Calculated properties

1. CaV2O6·4H2O (space group P-1): r2SCAN bulk modulus 45 GPa
2. Sn3Ge8VTe12 (space group Cm): r²SCAN+rVV10 bulk modulus 36 GPa
3. Bi2Ta3S6 (space group P63/mcm): r²SCAN+rVV10 bulk modulus 79 GPa
4. La6Ge2SbTe3 (space group C2/m): r²SCAN+rVV10 bulk modulus 58 GPa
5. Cu2GeLi (space group Fm-3m): r2SCAN bulk modulus 103 GPa
6. Zr6ON (space group R-3): r2SCAN bulk modulus 139 GPa
7. IrNbPtRu (space group Pmmm): r2SCAN bulk modulus 307 GPa